trigonal Li<sub>3</sub>CoFe<sub>5</sub>F<sub>18</sub> (space group P321) | r²SCAN+U | largest local moment 4.07 μB | saturation magnetisation μ_0M_s 0.77 T | energy by which FM order is favored over the best competing order -16.1 meV per magnetic atom
cubic BaCaSn<sub>2</sub>O<sub>6</sub> (space group Fm-3m) | DFT-PBEsol (remark: without LO-TO splitting) | highest phonon wavenumber at q = 0 (without LO–TO splitting) 789 1/cm
half-Heusler TiPtGe | HSE03 | calculated minimum direct band gap 2.395 eV
Th2Mn2Co15 (space group R-3m) | DFT-r2SCAN | largest local moment 3.48 μB | saturation magnetisation μ_0M_s 1.40 T | absolute value of the spin polarization at E<sub>F</sub> 51 %
cubic Cu<sub>6</sub>InO<sub>8</sub>Cl (space group Fm-3m) | DFT-r2SCAN | largest local moment 0.46 μB | saturation magnetisation μ_0M_s 0.25 T | absolute value of the spin polarization at E<sub>F</sub> 86 % | energy by which FM order is favored over the best competing order 4 meV per magnetic atom
layer of Ga<sub>20</sub>In<sub>16</sub>N<sub>36</sub> 10 nm thick containing carbon impurities | HSE06 with charge correction, with the valence edge from PBE+U shifted to HSE06 | trap energy measured from the top of the valence band 0.9144 eV
rock salt lead selenide, -1.5% biaxial strain in the (111) plane | PET-MAD-S 1.6 (machine-learned potential) | elastic strain energy 2.270 meV/atom | ⟨σ<sub>∥</sub>⟩ (tension positive) -0.851 GPa
rhombohedral GaAlN<sub>2</sub> (space group R-3m) | DFT-PBEsol (remark: without LO-TO splitting) | highest phonon wavenumber at q = 0 (without LO–TO splitting) 683 1/cm
K2AgP (space group Cmcm) | PET-OMAD-S (machine-learned potential) | bulk modulus B<sub>0</sub> 24 GPa
rhombohedral EuZrN<sub>2</sub> (space group R-3m) | DFT-r2SCAN | largest local moment 6.47 μB | saturation magnetisation μ_0M_s 0.00 T | absolute value of the spin polarization at E<sub>F</sub> 0.0 % | energy by which FM order is favored over the best competing order -21 meV per magnetic atom
cubic Li<sub>5</sub>Lu<sub>3</sub>Pd<sub>8</sub> (space group Pm-3m) | a learned potential, quasi-harmonic to first order, on a structure that the potential relaxed and DFT didn't | orientationally averaged coefficient of linear thermal expansion α at 300 K from a machine-learned interatomic potential 15.2 ppm/°C | linear thermal expansivity α averaged over 300–1000 K with a machine-learned force field 16.1 ppm/°C | Grüneisen γ (300 K, ML potential) 1.71 | constant-volume temperature derivative of pressure at 300 K from a machine-learned force field 4.10 MPa/K | linear thermal expansion coefficient along the a axis at 300 K from a machine-learning potential 15.2 ppm/°C | linear thermal expansivity parallel to b at T = 300 K (machine-learned force field) 15.2 ppm/°C
monoclinic nickel tetrafluoride (NiF<sub>4</sub>) (space group C2/m) | DFT-r2SCAN | mean atomic volume 11 Å3/atom